Computed values

Q: What does DFT (r2SCAN) give for Ti₂VPd₈ (C2/m)?
A: The EFG tensor eigenvalue Vzz for Ti is 0.62 ×10²¹ V/m², the EFG asymmetry (Ti) is 0.91, the magnitude of the Ti quadrupole coupling constant is 3.70 MHz, the Ti NQR frequency ν_NQR (highest line) is 0.723 MHz, the EFG tensor eigenvalue Vzz for V is -0.65 ×10²¹ V/m² and the EFG asymmetry (V) is 0.78.